Simulation summary

* Sr4PtZr3O12 (space group P-1): r²SCAN band gap pressure coefficient 22.6 meV/GPa, calculated change in band gap per unit volumetric strain -3.77 eV, calculated V(∂E_g^dir/∂V) -3.81 eV, hydrostatic bulk modulus 166 GPa
* InGa7Se4S4 (space group Pm), Se-site Bi (site 3 of 4), 1 in 8: LDA (remark: doubtful: it includes the strain energy of another functional's geometry) energy of substitution 2.2 eV
* BaYPt2 (space group Amm2): PBEsol formation enthalpy -0.8 eV/atom
* Ta4FeB (space group P4/mcc): r²SCAN electronic DOS at the Fermi energy 0.49 per eV per atom
* Fe2Pd5Au2 (space group C2/m): r²SCAN shear modulus μ 49.4 GPa, modulus of elasticity 135 GPa, ν 0.37, calculated density 12.7 g/cc, hydrostatic bulk modulus 171 GPa, A^U 1.4
* Ca3RuCu2 (space group P21/m): r²SCAN calculated density 4.05 g/cc, E_hull (compound itself excluded from the hull) 37 meV/atom, E_coh 3.43 eV/atom, DOS at the Fermi level 0.45 per eV per atom
* SrMo2Ge2C (space group P4/mmm): r²SCAN worst-axis ρ_0λ 59.3 ×10⁻¹⁶ Ω m²
* WNi14Cu (space group P4/mmm): r²SCAN magnetic moment 0.4 μ_B/atom
* MgH2 (space group Pbca): r²SCAN electron effective mass m* 0.62 m₀
* amorphous Si2Ta2O9–4H-SiC interface: r2SCAN with hybrid band edges (remark: a learned potential made the glass; this method failed a lab check: barrier for electrons) conduction-edge offset (Si2Ta2O9 relative to 4H-SiC) 1.04 eV
* SrRhCuAs2 (space group I-4m2): r²SCAN main component V_zz of the EFG tensor at Cu 1.43 ×10²¹ V/m², electric field gradient asymmetry η at the copper nucleus 0.00, magnitude of the Cu quadrupole coupling constant 7.60 MHz, position of the highest-frequency peak in the copper NQR spectrum 3.80 MHz, main component V_zz of the EFG tensor at As 9.39 ×10²¹ V/m², electric field gradient asymmetry η at the arsenic nucleus 0.33
* LaCu2Ga5 (space group Immm): r²SCAN ratio of absorption cross-section to particle volume for a small sphere suspended in water at wavelengths of 400 to 700 nm 11 μm²/μm³, ratio of absorption cross-section to particle volume for a small sphere suspended in water at wavelengths of 700 to 1350 nm 3.4 μm²/μm³